First-principles data

PBEsol predicts that RuMo2Se4 (P-1) has a unit cell volume of 290.4 Å³ and a number of atoms in the cell of 14.

r2SCAN predicts that HfZrMoNi (P4mm) has a unit cell volume (4 atoms) of 68.96 Å³.

r2SCAN gives Cs2MoOBr5 (I4mm) a unit cell volume (18 atoms) of 625.0 Å³.

PBEsol predicts that Nb2S5 (Pmma) has a volume of the unit cell of 308.2 Å³ and a number of formula units Z of 2.